We ran r²SCAN on MgCo6As3P in Amm2 and found that its number of 3d electrons per cobalt atom in filled states is 8.0, its band center ε_3d − E_F of occupied Co states is -2.05 eV, its number of 4s electrons per arsenic atom in filled states is 1.6, its band center ε_4s − E_F of occupied As states is -12.52 eV, its number of 4p electrons per arsenic atom in filled states is 3.8 and its band center ε_4p − E_F of occupied As states is -5.04 eV.
We ran r2SCAN+U on K2FeMo2O8·2H2O in P-1 and found that its splitting between the top valence band and the next same-spin band is 2.26 eV and its energy offset to the valence-band maximum of the other spin channel is 1.24 eV.
When ZnNbF6 in P-1 is calculated with r²SCAN, the minimum niobium–fluorine bond distance d_min is 1.96 Å and the minimum zinc–fluorine bond distance d_min is 2.00 Å.
When Cd3GeN in Pm-3m (on the lattice of Mg3GeN) is calculated with PET-MAD-S 1.6 (machine-learned potential), the frequency of the lowest Γ-point optical mode (negative values denote imaginary frequencies) is 49.34 cm^-1.